When Zr₂MnCu (Immm, No. 71) is calculated with PBEsol, the cell volume V is 516.2 Å³, the number of atoms in the cell is 32 and the volume per atom is 16.13 Å³.

We ran r²SCANh on AgPN2 (I-42d) and found that its cell volume V is 175.5 Å³ and its number of atoms in the cell is 16.

When Li₄SrP₂ (R3̄m, No. 166) is calculated with PET-OMAD-S (machine-learned potential), the cell volume V (hexagonal axes, Z = 3) is 363.2 Å³.

We ran r²SCAN+rVV10 on Te₂SO₃ (P2₁, No. 4) and found that its cell volume V (72 atoms) is 1376 Å³.